DFT results

HSE run on barium niobium oxide Ba₁₃Nb₁₄O₄₂ in P-1 finished: net magnetization = 0.1 Bohr magnetons per atom
r²SCAN+rVV10 shifted to the HSE06 gap run on rubidium cerium tin selenide RbCeSnSe₃ in P2₁/m finished: long-wavelength refractive index = 2.42, clamped-ion dielectric permittivity ε(∞) = 5.86, 589 nm refractive index = 2.63, long-wavelength birefringence = 0.373, birefringence value (Δn) at λ = 589 nm = 0.512, lowest photon energy with direct absorption coefficient α_dir ≥ 1 μm⁻¹ = 1.71 eV